formula  space group  case  theory  coefficient of the T-linear term in the electronic heat capacity [mJ/(mol K²)]
Ir8Ni  No. 139  at 5 GPa  PBEsol+DMFT  24.831
TaWCo8Cu2  No. 115  1 + 1 superlattice  PBEsol+DMFT  44.35